We ran r2SCAN on Zr<sub>4</sub>CS<sub>5</sub> (space group C2/m) and found that its elastic tensor component C<sub>46</sub> is -9.4 GPa. When the sodium lanthanum yttrium selenide Na<sub>3</sub>LaY<sub>2</sub>Se<sub>6</sub> (space group C2/m) is calculated with r2SCAN+rVV10, the elastic tensor component C<sub>11</sub> is 93.2 GPa, the elastic tensor component C<sub>12</sub> is 25.7 GPa, the elastic tensor component C<sub>13</sub> is 22.9 GPa, the elastic tensor component C<sub>22</sub> is 93.3 GPa, the elastic tensor component C<sub>23</sub> is 23.0 GPa and the elastic tensor component C<sub>33</sub> is 57.7 GPa. When ZrCu<sub>4</sub>Ag intermetallic (space group F-43m) is calculated with r2SCAN, the elastic tensor component C<sub>11</sub> is 232 GPa, the elastic tensor component C<sub>12</sub> is 112 GPa and the elastic tensor component C<sub>44</sub> is 76.1 GPa. We ran r2SCAN on ScHf2Mn9 (space group P1) and found that its elastic tensor component C<sub>24</sub> is -0.6 GPa, its elastic tensor component C<sub>25</sub> is -0.6 GPa, its elastic tensor component C<sub>26</sub> is 3.1 GPa, its elastic tensor component C<sub>34</sub> is -1.8 GPa, its elastic tensor component C<sub>35</sub> is -5.9 GPa and its elastic tensor component C<sub>36</sub> is -1.7 GPa. We ran r2SCAN on the nickel aluminum germanide NiAlGe (space group F-43m) and found that its elastic tensor component C<sub>11</sub> is 200 GPa, its elastic tensor component C<sub>12</sub> is 105 GPa and its elastic tensor component C<sub>44</sub> is 68.8 GPa. We ran r2SCAN on Ti2V (space group Cmmm) and found that its elastic tensor component C<sub>11</sub> is 161 GPa, its elastic tensor component C<sub>12</sub> is 79.5 GPa, its elastic tensor component C<sub>13</sub> is 70.1 GPa, its elastic tensor component C<sub>22</sub> is 156 GPa, its elastic tensor component C<sub>23</sub> is 97.0 GPa and its elastic tensor component C<sub>33</sub> is 149 GPa. When the calcium yttrium zirconium arsenide CaY<sub>2</sub>ZrAs<sub>4</sub> (space group P2/m) is calculated with r2SCAN, the elastic tensor component C<sub>44</sub> is 66.9 GPa, the elastic tensor component C<sub>55</sub> is 68.3 GPa, the elastic tensor component C<sub>66</sub> is 55.4 GPa, the elastic tensor component C<sub>15</sub> is -21.3 GPa, the elastic tensor component C<sub>25</sub> is 19.5 GPa and the elastic tensor component C<sub>35</sub> is -2.2 GPa. When Ti5Te4 (space group I4/m) is calculated with r2SCAN, the elastic tensor component C<sub>11</sub> is 74.7 GPa, the elastic tensor component C<sub>12</sub> is 48.4 GPa, the elastic tensor component C<sub>13</sub> is 19.4 GPa, the elastic tensor component C<sub>33</sub> is 55.6 GPa, the elastic tensor component C<sub>44</sub> is 36.7 GPa and the elastic tensor component C<sub>66</sub> is 41.2 GPa. We ran r2SCAN on the silver magnesium fluoride Ag<sub>3</sub>Mg<sub>2</sub>F<sub>7</sub> (space group I4/mmm) and found that its elastic tensor component C<sub>11</sub> is 144 GPa, its elastic tensor component C<sub>12</sub> is 48.3 GPa, its elastic tensor component C<sub>13</sub> is 59.0 GPa, its elastic tensor component C<sub>33</sub> is 144 GPa, its elastic tensor component C<sub>44</sub> is 4.5 GPa and its elastic tensor component C<sub>66</sub> is 30.9 GPa. We ran r2SCAN on VO<sub>2</sub>F (space group Cc) and found that its elastic tensor component C<sub>11</sub> is 57.6 GPa, its elastic tensor component C<sub>12</sub> is -13.8 GPa, its elastic tensor component C<sub>13</sub> is 22.0 GPa, its elastic tensor component C<sub>22</sub> is 73.0 GPa, its elastic tensor component C<sub>23</sub> is 15.8 GPa and its elastic tensor component C<sub>33</sub> is 133 GPa. When beta-CaB<sub>4</sub>O<sub>7</sub> is calculated with r2SCAN, the elastic tensor component C<sub>44</sub> is 119 GPa, the elastic tensor component C<sub>55</sub> is 115 GPa and the elastic tensor component C<sub>66</sub> is 104 GPa. When LaYSc<sub>4</sub> intermetallic (space group Cmcm) is calculated with r2SCAN, the elastic tensor component C<sub>44</sub> is 39.2 GPa, the elastic tensor component C<sub>55</sub> is 20.0 GPa and the elastic tensor component C<sub>66</sub> is 19.5 GPa. When the cesium thulium zinc selenide CsTmZnSe<sub>3</sub> (space group Cmcm) is calculated with r2SCAN+rVV10, the elastic tensor component C<sub>44</sub> is 12.0 GPa, the elastic tensor component C<sub>55</sub> is 26.0 GPa and the elastic tensor component C<sub>66</sub> is 17.8 GPa. When the niobium arsenide NbAs (space group Cmcm) is calculated with r2SCAN, the elastic tensor component C<sub>11</sub> is 270 GPa, the elastic tensor component C<sub>12</sub> is 99.1 GPa, the elastic tensor component C<sub>13</sub> is 114 GPa, the elastic tensor component C<sub>22</sub> is 310 GPa, the elastic tensor component C<sub>23</sub> is 85.8 GPa and the elastic tensor component C<sub>33</sub> is 325 GPa. We ran r2SCAN on the chromium titanium nitride CrTi<sub>5</sub>N<sub>6</sub> (space group C2/m) and found that its elastic tensor component C<sub>44</sub> is 215 GPa, its elastic tensor component C<sub>55</sub> is 221 GPa, its elastic tensor component C<sub>66</sub> is 193 GPa, its elastic tensor component C<sub>15</sub> is -37.8 GPa, its elastic tensor component C<sub>25</sub> is 35.2 GPa and its elastic tensor component C<sub>35</sub> is 3.5 GPa. When the barium iron tin oxide Ba<sub>3</sub>Fe<sub>2</sub>SnO<sub>9</sub> (space group P-3m1) is calculated with r2SCAN+U, the elastic tensor component C<sub>11</sub> is 274 GPa, the elastic tensor component C<sub>12</sub> is 84.8 GPa, the elastic tensor component C<sub>13</sub> is 72.6 GPa, the elastic tensor component C<sub>33</sub> is 286 GPa, the elastic tensor component C<sub>44</sub> is 82.3 GPa and the elastic tensor component C<sub>14</sub> is 15.7 GPa. We ran r2SCAN on BaCaZnF6 (space group Imma) and found that its elastic tensor component C<sub>44</sub> is 31.2 GPa, its elastic tensor component C<sub>55</sub> is 9.0 GPa and its elastic tensor component C<sub>66</sub> is 41.4 GPa. We ran r2SCAN+U on BaNi2V2O8 (space group R-3) and found that its elastic tensor component C<sub>15</sub> is 3.1 GPa. When the strontium vanadium molybdenum oxide Sr<sub>4</sub>VMoO<sub>8</sub> (space group C2/m) is calculated with r2SCAN+U, the elastic tensor component C<sub>44</sub> is 69.9 GPa, the elastic tensor component C<sub>55</sub> is 102 GPa, the elastic tensor component C<sub>66</sub> is 69.4 GPa, the elastic tensor component C<sub>15</sub> is 1.0 GPa, the elastic tensor component C<sub>25</sub> is -1.7 GPa and the elastic tensor component C<sub>35</sub> is 1.4 GPa. We ran r2SCAN+rVV10 on the cesium lead oxide Cs<sub>4</sub>PbO<sub>4</sub> (space group P2<sub>1</sub>/c) and found that its elastic tensor component C<sub>44</sub> is 7.7 GPa, its elastic tensor component C<sub>55</sub> is 12.1 GPa, its elastic tensor component C<sub>66</sub> is 4.7 GPa, its elastic tensor component C<sub>15</sub> is -1.7 GPa, its elastic tensor component C<sub>25</sub> is -0.4 GPa and its elastic tensor component C<sub>35</sub> is -0.2 GPa. When La<sub>5</sub>Al<sub>4</sub> intermetallic (space group C2/m) is calculated with r2SCAN, the elastic tensor component C<sub>46</sub> is 0.2 GPa. When CrPd<sub>4</sub>Ag intermetallic (space group Pmmm) is calculated with r2SCAN, the elastic tensor component C<sub>44</sub> is 69.9 GPa, the elastic tensor component C<sub>55</sub> is 31.0 GPa and the elastic tensor component C<sub>66</sub> is 80.3 GPa. We ran r2SCAN on TlP5 (space group Pmc21) and found that its elastic tensor component C<sub>11</sub> is 137 GPa, its elastic tensor component C<sub>12</sub> is 5.8 GPa, its elastic tensor component C<sub>13</sub> is 4.9 GPa, its elastic tensor component C<sub>22</sub> is 25.6 GPa, its elastic tensor component C<sub>23</sub> is 9.6 GPa and its elastic tensor component C<sub>33</sub> is 48.2 GPa. We ran r2SCAN on the strontium indium gallium oxide Sr<sub>2</sub>InGaO<sub>5</sub> (space group Cmc2<sub>1</sub>) and found that its elastic tensor component C<sub>11</sub> is 258 GPa, its elastic tensor component C<sub>12</sub> is 80.2 GPa, its elastic tensor component C<sub>13</sub> is 57.6 GPa, its elastic tensor component C<sub>22</sub> is 200 GPa, its elastic tensor component C<sub>23</sub> is 72.9 GPa and its elastic tensor component C<sub>33</sub> is 142 GPa. When the barium zinc nitride Ba<sub>4</sub>Zn<sub>4</sub>N (space group I4/mmm) is calculated with r2SCAN, the elastic tensor component C<sub>11</sub> is 41.2 GPa, the elastic tensor component C<sub>12</sub> is 15.7 GPa, the elastic tensor component C<sub>13</sub> is 16.1 GPa, the elastic tensor component C<sub>33</sub> is 56.0 GPa, the elastic tensor component C<sub>44</sub> is 12.6 GPa and the elastic tensor component C<sub>66</sub> is 15.5 GPa. When SrZn5 (space group P6/mmm) is calculated with r2SCAN, the elastic tensor component C<sub>11</sub> is 98.1 GPa, the elastic tensor component C<sub>12</sub> is 48.0 GPa, the elastic tensor component C<sub>13</sub> is 37.9 GPa, the elastic tensor component C<sub>33</sub> is 148 GPa and the elastic tensor component C<sub>44</sub> is 47.5 GPa. When C<sub>4</sub>H<sub>12</sub>Cl<sub>2</sub>FeO<sub>4</sub> (space group P2<sub>1</sub>/c) is calculated with r2SCAN+rVV10, the elastic tensor component C<sub>44</sub> is 12.4 GPa, the elastic tensor component C<sub>55</sub> is 7.2 GPa, the elastic tensor component C<sub>66</sub> is 12.2 GPa, the elastic tensor component C<sub>15</sub> is -3.2 GPa, the elastic tensor component C<sub>25</sub> is -5.5 GPa and the elastic tensor component C<sub>35</sub> is -5.1 GPa. When Ca<sub>4</sub>YMg<sub>5</sub> intermetallic (space group P4/mmm) is calculated with r2SCAN, the elastic tensor component C<sub>11</sub> is 40.9 GPa, the elastic tensor component C<sub>12</sub> is 22.8 GPa, the elastic tensor component C<sub>13</sub> is 24.5 GPa, the elastic tensor component C<sub>33</sub> is 37.4 GPa, the elastic tensor component C<sub>44</sub> is 31.4 GPa and the elastic tensor component C<sub>66</sub> is 31.3 GPa. When Y5Al (space group C2/m) is calculated with r2SCAN, the elastic tensor component C<sub>46</sub> is -3.6 GPa. We ran r2SCAN on Mn (space group Cmcm) and found that its elastic tensor component C<sub>44</sub> is 39.1 GPa, its elastic tensor component C<sub>55</sub> is 46.2 GPa and its elastic tensor component C<sub>66</sub> is 51.1 GPa. When the scandium copper germanide Sc<sub>3</sub>Cu<sub>4</sub>Ge<sub>4</sub> (space group Immm) is calculated with r2SCAN, the elastic tensor component C<sub>44</sub> is 63.3 GPa, the elastic tensor component C<sub>55</sub> is 66.3 GPa and the elastic tensor component C<sub>66</sub> is 89.3 GPa. We ran r2SCAN+rVV10 on CsI<sub>2</sub>Br (space group Pnma) and found that its elastic tensor component C<sub>11</sub> is 20.6 GPa, its elastic tensor component C<sub>12</sub> is 5.4 GPa, its elastic tensor component C<sub>13</sub> is 12.6 GPa, its elastic tensor component C<sub>22</sub> is 21.1 GPa, its elastic tensor component C<sub>23</sub> is 6.5 GPa and its elastic tensor component C<sub>33</sub> is 17.3 GPa.